Calculated properties

DFT-LDA run on tetragonal GaRu3 in I4/mmm finished: calculated bandgap energy = 0.0 eV